Calculated properties

DFT-r2SCAN run on SrAcPd2 [Amm2] finished: energy above hull = 0.0 meV/atom, cohesive energy = 4.12 eV/atom, states at Fermi level = 0.52 per eV per atom, unenhanced Sommerfeld coefficient = 4.88 mJ/(mol K²), density = 7.90 g/cm³, formation energy with spin-orbit coupling = -0.737 eV/atom
DFT-r2SCAN run on rhombohedral Ba2Pd6InGa [R-3] finished: energy above hull = 54 meV/atom, cohesive energy = 4.01 eV/atom, states at Fermi level = 0.23 per eV per atom, unenhanced Sommerfeld coefficient = 5.4 mJ/(mol K²), density = 8.14 g/cm³